Computed values

| Compound | Symmetry | Functional | Theoretical least direct gap [eV] | Theoretical band gap with spin-orbit coupling [eV] |
|---|---|---|---|---|
| C38H38O2 | P-1 | HSE | 1.98 | 1.94 |
| Na3Rh3PuS8 | R-3m | r²SCAN | 0.69 | 0.59 |